Computed values

* Mg2Ir2B in Cmmm: DFT (r2SCAN) volume 14.3 Å3/atom